DFT results

- CeCdAsO (P4/nmm, tetragonal): r2SCAN net magnetic moment 0.0 μB/atom
- NiCoS4 (P21/c, monoclinic): r2SCAN net magnetic moment 0.2 μB/atom
- La3BeTiS7 (P63, hexagonal): r2SCAN net magnetic moment 0.0 μB/atom
- kyawthuite (bismuth antimonate): r2SCAN+rVV10 net magnetic moment 0.0 μB/atom
- Ti2NiGa (P4/mmm, tetragonal), at the lattice parameters of Sc2NiGa: HSE06 net magnetic moment 0.7 μB/atom
- Hg3UBr6 (Pnnm): r2SCAN+rVV10 net magnetic moment 0.0 μB/atom
- TiRu3Al2 (P-3m1, trigonal): revTPSS net magnetic moment 0.0 μB/atom
- Ba2Cu3O4F2 (I4/mmm): r2SCAN net magnetic moment 0.1 μB/atom